PET-OMAD-S (machine-learned potential) gives Zr4BN3 (Pm-3m) a mean atomic volume of 12 Å^3/atom.